Calculated properties

Task: estimate the r²SCAN+rVV10 result for C10H9Cl2NO3 (P-1).
Answer: nitrogen electric field gradient (V_zz) -7.29 ×10²¹ V/m², (V_xx − V_yy)/V_zz at the N site 0.38, abs(C_Q) for N 3.60 MHz and highest nuclear quadrupole resonance frequency of nitrogen 3.04 MHz

Q: What does r²SCAN give for MoIr2 (Cmcm)?
A: The molybdenum electric field gradient (V_zz) is -2.89 ×10²¹ V/m², the (V_xx − V_yy)/V_zz at the Mo site is 0.90, the abs(C_Q) for Mo is 1.54 MHz and the highest nuclear quadrupole resonance frequency of molybdenum is 0.413 MHz.